Simulation summary

Y₂RhSi in Amm2 by phonons alone in r2SCAN, at 300 K => electronic mean free path ℓ at T = 300 K calculated with r²SCAN 3.4 nm